Calculations on ErPt2Al3 in P6/mmm with r²SCAN (remark: 4f moments left out) yield a magnetic moment of 0.00 μB per formula unit.
With r²SCAN, we obtain for Al7O3N5 in R3m a magnetic moment of 0.00 μB per formula unit.
Calculations on NiIrSi in F-43m with r²SCAN yield a magnetic moment of 0.00 μB per formula unit.
Calculations on A-site-ordered perovskite GdCu3Fe4O12 with r²SCAN+U yield a magnetic moment of 0.00 μB per formula unit.
With r²SCAN+U, we obtain for KCr2TiO8 in C2/m a magnetic moment of 1.00 μB per formula unit.
With r²SCAN+rVV10, we obtain for CaC2-III in C2/m a magnetic moment of 0.00 μB per formula unit.
Calculations on GaGeTe in R-3m with r²SCAN+rVV10 yield a magnetic moment of 0.00 μB per formula unit.
Calculations on CsFe(CO3)2 in R-3 with r²SCAN yield a magnetic moment of 0.00 μB per formula unit.